At the r²SCAN with HSE06 band edges level, the Va_H defect in Na2Li(NH2)3 [P42/m, tetragonal] (8k site at (0.24, 0.31, 0.43)) shows a unpaired electrons (charge 0) of 1 and a unpaired electrons (charge -1) of 0.00.

At the r²SCAN+rVV10 with HSE06 band edges level, the H_i defect in Ga2SbSe4 [P4/nnc, tetragonal] shows a unpaired electrons (charge +1) of 0.00, a unpaired electrons (charge 0) of 1 and a unpaired electrons (charge -1) of 0.00.

At the r²SCAN+rVV10 with HSE06 band edges level, As on Te's site in In2TeSe4 [I4/m] shows a unpaired electrons (charge +1) of 0.00, a unpaired electrons (charge 0) of 1 and a unpaired electrons (charge -1) of 0.00.

At the r²SCAN+rVV10 with HSE06 band edges level, the Al_Zn defect in Rb2Zn2AsP [P-6m2, hexagonal] (crystallographic site 1f, x/a = 2/3, y/b = 1/3, z/c = 0.5) shows a unpaired electrons (charge +1) of 0.00 and a unpaired electrons (charge 0) of 1.

According to r²SCAN with HSE06 band edges, vanadium replacing zinc in Ag2ZnIn2S5 [Cm, monoclinic] (remark: further charges may be stable) has a unpaired electrons (charge +1) of 2 and a unpaired electrons (charge 0) of 3.

According to r²SCAN with HSE06 band edges, the Cu_Zn defect in ZnO [P63mc, hexagonal] (2b site (1/3, 2/3, 0.83)) has a unpaired electrons (charge +1) of 2 and a unpaired electrons (charge 0) of 1.

At the r²SCAN with HSE06 band edges level, the Va_Se defect in Ag2BeSiSe4 [I-4, tetragonal] shows a unpaired electrons (charge +2) of 0.00, a unpaired electrons (charge 0) of 0.00, a unpaired electrons (charge -1) of 1 and a unpaired electrons (charge -2) of 0.00.

According to r²SCAN+rVV10 with HSE06 band edges, the Rh_Ge defect in rhombohedral GeTe (remark: further charges may be stable) has a unpaired electrons (charge 0) of 1 and a unpaired electrons (charge -3) of 0.00.